Simulation summary

Task: estimate the HSE06+D3 result for RbPd$_3$O$_6$ (Cm).
Answer: E$_f$ -0.51 eV atom⁻¹

Task: estimate the HSE06 hybrid DFT result for BeIn$_2$O$_4$ (I4/mmm).
Answer: computed E$_{gap}$ 1.15 eV

Q: What does DFT-LDA give for an ultrathin sheet of antimony(III) telluride (R-3m) (2-layer-thick film)?
A: The cleaving energy is 0.33 J/m².

Q: What does BEEF-vdW give for Cs2NaSb (P63/mmc)?
A: The volumetric mass density is 3.45 g cm⁻³.

Task: estimate the r2SCAN meta-GGA result for MgCu$_2$Be$_3$ (P6/mmm).
Answer: mean atomic volume 11.3 Å³/atom

When PdF3 (LiSbF6 type, R-3) is measured, the saturation moment per atom is 0.225 μB (4.2 K, magnetization vs 1/H).
Q: What does r2SCAN meta-GGA give for palladium trifluoride (P4$_2$nm)?
A: The magnetic moment is 0.00 μ_B/atom.

When CaO (Fm-3m) at ambient pressure is measured, the bulk modulus is 112 GPa (piston displacement).
Q: What does DFT-LDA give for rock-salt quicklime (Fm-3m) (4 GPa)?
A: The bulk modulus B$_0$ is 147 GPa.

Task: estimate the r2SCAN meta-GGA result for AgCdF5 (P-1).
Answer: E$_f$ -1.71 eV atom⁻¹